Simulation summary

formula, symmetry, method, result
La₃RhSn₃, C2/m, r2SCAN, 11 component of the elastic stiffness tensor in Voigt notation 106 GPa; 12 component of the elastic stiffness tensor in Voigt notation 52.8 GPa; 13 component of the elastic stiffness tensor in Voigt notation 36.0 GPa; 22 component of the elastic stiffness tensor in Voigt notation 101 GPa; 23 component of the elastic stiffness tensor in Voigt notation 56.5 GPa; 33 component of the elastic stiffness tensor in Voigt notation 113 GPa
Hg₂AsF₆, C2/m, r2SCAN+rVV10, 11 component of the elastic stiffness tensor in Voigt notation 80.6 GPa; 12 component of the elastic stiffness tensor in Voigt notation 12.1 GPa; 13 component of the elastic stiffness tensor in Voigt notation 1.6 GPa; 22 component of the elastic stiffness tensor in Voigt notation 30.2 GPa; 23 component of the elastic stiffness tensor in Voigt notation 29.9 GPa; 33 component of the elastic stiffness tensor in Voigt notation 48.0 GPa
Sc₂GeTe, P6₃/mmc, r2SCAN, 11 component of the elastic stiffness tensor in Voigt notation 125 GPa; 12 component of the elastic stiffness tensor in Voigt notation 44.7 GPa; 13 component of the elastic stiffness tensor in Voigt notation 48.3 GPa; 33 component of the elastic stiffness tensor in Voigt notation 128 GPa; 44 component of the elastic stiffness tensor in Voigt notation 58.7 GPa
MgCo₂Ge₂, I4/mmm, r2SCAN, 11 component of the elastic stiffness tensor in Voigt notation 192 GPa; 12 component of the elastic stiffness tensor in Voigt notation 95.2 GPa; 13 component of the elastic stiffness tensor in Voigt notation 87.3 GPa; 33 component of the elastic stiffness tensor in Voigt notation 224 GPa; 44 component of the elastic stiffness tensor in Voigt notation 24.1 GPa; 66 component of the elastic stiffness tensor in Voigt notation 67.9 GPa
Mg₂MnVN₄, Pmn2₁, r2SCAN, 11 component of the elastic stiffness tensor in Voigt notation 252 GPa; 12 component of the elastic stiffness tensor in Voigt notation 118 GPa; 13 component of the elastic stiffness tensor in Voigt notation 119 GPa; 22 component of the elastic stiffness tensor in Voigt notation 224 GPa; 23 component of the elastic stiffness tensor in Voigt notation 122 GPa; 33 component of the elastic stiffness tensor in Voigt notation 124 GPa
ZnMo₂O₄, Fd-3m, r2SCAN+U, 11 component of the elastic stiffness tensor in Voigt notation 234 GPa; 12 component of the elastic stiffness tensor in Voigt notation 137 GPa; 44 component of the elastic stiffness tensor in Voigt notation 38.1 GPa
C₃H₁₀CuO₈, P-1, r2SCAN+rVV10, 45 component of the elastic stiffness tensor in Voigt notation 0.0 GPa; 46 component of the elastic stiffness tensor in Voigt notation 1.0 GPa; 56 component of the elastic stiffness tensor in Voigt notation -1.3 GPa
V₅W₃O₂₀, P1, r2SCAN+U, 11 component of the elastic stiffness tensor in Voigt notation 130 GPa; 12 component of the elastic stiffness tensor in Voigt notation 68.5 GPa; 13 component of the elastic stiffness tensor in Voigt notation 88.3 GPa; 22 component of the elastic stiffness tensor in Voigt notation 289 GPa; 23 component of the elastic stiffness tensor in Voigt notation 107 GPa; 33 component of the elastic stiffness tensor in Voigt notation 221 GPa
MnAl₄, Cm, r2SCAN, 44 component of the elastic stiffness tensor in Voigt notation 62.7 GPa; 55 component of the elastic stiffness tensor in Voigt notation 67.6 GPa; 66 component of the elastic stiffness tensor in Voigt notation 54.0 GPa; 15 component of the elastic stiffness tensor in Voigt notation 1.1 GPa; 25 component of the elastic stiffness tensor in Voigt notation -4.2 GPa; 35 component of the elastic stiffness tensor in Voigt notation 6.4 GPa
HfIrPtZn, I-4m2, r2SCAN, 11 component of the elastic stiffness tensor in Voigt notation 275 GPa; 12 component of the elastic stiffness tensor in Voigt notation 179 GPa; 13 component of the elastic stiffness tensor in Voigt notation 183 GPa; 33 component of the elastic stiffness tensor in Voigt notation 312 GPa; 44 component of the elastic stiffness tensor in Voigt notation 105 GPa; 66 component of the elastic stiffness tensor in Voigt notation 142 GPa
La₄AsP₂N, Cmcm, r2SCAN+rVV10, 11 component of the elastic stiffness tensor in Voigt notation 134 GPa; 12 component of the elastic stiffness tensor in Voigt notation 54.1 GPa; 13 component of the elastic stiffness tensor in Voigt notation 35.8 GPa; 22 component of the elastic stiffness tensor in Voigt notation 109 GPa; 23 component of the elastic stiffness tensor in Voigt notation 41.5 GPa; 33 component of the elastic stiffness tensor in Voigt notation 104 GPa
Y₂Ir₃Ge₅, Ibam, r2SCAN, 44 component of the elastic stiffness tensor in Voigt notation 73.0 GPa; 55 component of the elastic stiffness tensor in Voigt notation 37.5 GPa; 66 component of the elastic stiffness tensor in Voigt notation 71.7 GPa
CaHfSi₂O₇, C2, r2SCAN, 46 component of the elastic stiffness tensor in Voigt notation 23.7 GPa
GaTaO₄, Pbcn, r2SCAN, 11 component of the elastic stiffness tensor in Voigt notation 370 GPa; 12 component of the elastic stiffness tensor in Voigt notation 181 GPa; 13 component of the elastic stiffness tensor in Voigt notation 192 GPa; 22 component of the elastic stiffness tensor in Voigt notation 402 GPa; 23 component of the elastic stiffness tensor in Voigt notation 178 GPa; 33 component of the elastic stiffness tensor in Voigt notation 392 GPa
Zr2Zn, I4/mcm, r2SCAN, 11 component of the elastic stiffness tensor in Voigt notation 177 GPa; 12 component of the elastic stiffness tensor in Voigt notation 56.5 GPa; 13 component of the elastic stiffness tensor in Voigt notation 80.4 GPa; 33 component of the elastic stiffness tensor in Voigt notation 156 GPa; 44 component of the elastic stiffness tensor in Voigt notation 13.9 GPa; 66 component of the elastic stiffness tensor in Voigt notation 61.5 GPa
ZnScGaO₄, Imma, r2SCAN, 11 component of the elastic stiffness tensor in Voigt notation 293 GPa; 12 component of the elastic stiffness tensor in Voigt notation 92.3 GPa; 13 component of the elastic stiffness tensor in Voigt notation 140 GPa; 22 component of the elastic stiffness tensor in Voigt notation 308 GPa; 23 component of the elastic stiffness tensor in Voigt notation 138 GPa; 33 component of the elastic stiffness tensor in Voigt notation 244 GPa
Y12Al7Ge, I4/mcm, r2SCAN, 11 component of the elastic stiffness tensor in Voigt notation 119 GPa; 12 component of the elastic stiffness tensor in Voigt notation 29.3 GPa; 13 component of the elastic stiffness tensor in Voigt notation 34.6 GPa; 33 component of the elastic stiffness tensor in Voigt notation 120 GPa; 44 component of the elastic stiffness tensor in Voigt notation 42.9 GPa; 66 component of the elastic stiffness tensor in Voigt notation 38.8 GPa
CuAuIn₂Te₄, I-42m, r2SCAN+rVV10, 11 component of the elastic stiffness tensor in Voigt notation 66.5 GPa; 12 component of the elastic stiffness tensor in Voigt notation 45.3 GPa; 13 component of the elastic stiffness tensor in Voigt notation 44.6 GPa; 33 component of the elastic stiffness tensor in Voigt notation 67.1 GPa; 44 component of the elastic stiffness tensor in Voigt notation 25.5 GPa; 66 component of the elastic stiffness tensor in Voigt notation 26.6 GPa
Ba₂PtIn₂, C2/m, r2SCAN, 44 component of the elastic stiffness tensor in Voigt notation 17.8 GPa; 55 component of the elastic stiffness tensor in Voigt notation 18.5 GPa; 66 component of the elastic stiffness tensor in Voigt notation 10.3 GPa; 15 component of the elastic stiffness tensor in Voigt notation -1.5 GPa; 25 component of the elastic stiffness tensor in Voigt notation 5.4 GPa; 35 component of the elastic stiffness tensor in Voigt notation -0.6 GPa
PdZrF6, R-3, r2SCAN, 11 component of the elastic stiffness tensor in Voigt notation 28.3 GPa; 12 component of the elastic stiffness tensor in Voigt notation -10.7 GPa; 13 component of the elastic stiffness tensor in Voigt notation 13.9 GPa; 33 component of the elastic stiffness tensor in Voigt notation 48.0 GPa; 44 component of the elastic stiffness tensor in Voigt notation 31.1 GPa; 14 component of the elastic stiffness tensor in Voigt notation -15.6 GPa
YAgTeS, R-3m, r2SCAN+rVV10, 11 component of the elastic stiffness tensor in Voigt notation 88.4 GPa; 12 component of the elastic stiffness tensor in Voigt notation 59.9 GPa; 13 component of the elastic stiffness tensor in Voigt notation 47.8 GPa; 33 component of the elastic stiffness tensor in Voigt notation 101 GPa; 44 component of the elastic stiffness tensor in Voigt notation 26.6 GPa; 14 component of the elastic stiffness tensor in Voigt notation -2.5 GPa
Ca₆SeS₅, C2/m, r2SCAN, 46 component of the elastic stiffness tensor in Voigt notation 9.2 GPa
La6Zn5Al, Cmmm, r2SCAN, 44 component of the elastic stiffness tensor in Voigt notation 36.3 GPa; 55 component of the elastic stiffness tensor in Voigt notation 36.1 GPa; 66 component of the elastic stiffness tensor in Voigt notation 13.9 GPa
SrCoAl₄, Pmma, r2SCAN, 11 component of the elastic stiffness tensor in Voigt notation 135 GPa; 12 component of the elastic stiffness tensor in Voigt notation 59.4 GPa; 13 component of the elastic stiffness tensor in Voigt notation 22.9 GPa; 22 component of the elastic stiffness tensor in Voigt notation 142 GPa; 23 component of the elastic stiffness tensor in Voigt notation 39.3 GPa; 33 component of the elastic stiffness tensor in Voigt notation 83.1 GPa